tetragonal DyRh4B4 in P42/nmc, tetragonal | r2SCAN | cell volume 208.4 Å³ | number of atoms in the cell 18
orthorhombic La2CoAg3Si4 in C222, orthorhombic | SevenNet-0 (machine-learned potential) (remark: not the ground state) | cell volume 382.3 Å³ | number of atoms in the cell 20